Task: estimate the HSE result for Ti₃GeO₈ (C222).
Answer: total spin moment 0.00 μB per formula unit

Q: What does r²SCAN give for titanyl sulfate (C2/c)?
A: The total spin moment is 0.00 μB per formula unit.

Task: estimate the r²SCAN result for Lu₃Ba₄HO₇I₂ (Cmcm).
Answer: total spin moment 0.00 μB per formula unit

Task: estimate the r²SCAN result for VZrSb (I4/mmm).
Answer: total spin moment 0.00 μB per formula unit